We ran r2SCAN+rVV10 on In2Sn3Br8 (C2/m) and found that its average net Bader charge per In atom is 0.74 e, its average net Bader charge per Sn atom is 1.17 e and its average net Bader charge per Br atom is -0.62 e. When Ti6NiCu (I4/mmm) is calculated with r²SCAN, the average net Bader charge per Ti atom is 0.44 e, the average net Bader charge per Ni atom is -1.41 e and the average net Bader charge per Cu atom is -1.22 e. When Nb5Pt4Zn (P4/mmm) is calculated with r²SCAN, the average net Bader charge per Nb atom is 1.02 e, the average net Bader charge per Pt atom is -1.12 e and the average net Bader charge per Zn atom is -0.60 e. We ran r²SCAN on o-Fe7C3 (Pnma) and found that its average net Bader charge per Fe atom is 0.54 e and its average net Bader charge per C atom is -1.27 e. When LaAgAu2 (Pmmn) is calculated with r²SCAN, the average net Bader charge per La atom is 1.69 e, the average net Bader charge per Ag atom is -0.09 e and the average net Bader charge per Au atom is -0.80 e. When BiU3N4 (P4/mmm) is calculated with r²SCAN, the average net Bader charge per Bi atom is -0.92 e, the average net Bader charge per U atom is 2.24 e and the average net Bader charge per N atom is -1.45 e. When RhGaGe2 (Cmcm) is calculated with r²SCAN, the average net Bader charge per Rh atom is -0.74 e, the average net Bader charge per Ga atom is 0.52 e and the average net Bader charge per Ge atom is 0.11 e. When MnSn (P6/mmm) is calculated with r²SCAN, the average net Bader charge per Mn atom is 0.28 e and the average net Bader charge per Sn atom is -0.28 e. We ran r2SCAN+U+rVV10 on Rb2KVCl6 (C2/m) and found that its average net Bader charge per Rb atom is 0.88 e, its average net Bader charge per K atom is 0.84 e, its average net Bader charge per V atom is 1.81 e and its average net Bader charge per Cl atom is -0.74 e. We ran r²SCAN on BaZn3As3 (Pm-3n) and found that its average net Bader charge per Ba atom is 1.51 e, its average net Bader charge per Zn atom is 0.43 e and its average net Bader charge per As atom is -0.94 e. We ran r²SCAN on PtCuAgAu (P4mm) and found that its average net Bader charge per Pt atom is -0.38 e, its average net Bader charge per Cu atom is 0.40 e, its average net Bader charge per Ag atom is 0.23 e and its average net Bader charge per Au atom is -0.25 e. We ran r²SCAN on CoNi2Rh (I-4m2) and found that its average net Bader charge per Co atom is 0.34 e, its average net Bader charge per Ni atom is 0.04 e and its average net Bader charge per Rh atom is -0.41 e. We ran r²SCAN on BiRuS (P21/c) and found that its average net Bader charge per Bi atom is 0.47 e, its average net Bader charge per Ru atom is 0.15 e and its average net Bader charge per S atom is -0.62 e. When La6MgTe8 (Fm-3m) is calculated with r2SCAN+rVV10, the average net Bader charge per La atom is 1.58 e, the average net Bader charge per Mg atom is 1.65 e and the average net Bader charge per Te atom is -1.39 e. When Y2CoRh (Amm2) is calculated with r²SCAN, the average net Bader charge per Y atom is 1.54 e, the average net Bader charge per Co atom is -1.23 e and the average net Bader charge per Rh atom is -1.85 e. We ran r²SCAN on FeIr2 (Cmcm) and found that its average net Bader charge per Fe atom is 0.78 e and its average net Bader charge per Ir atom is -0.39 e.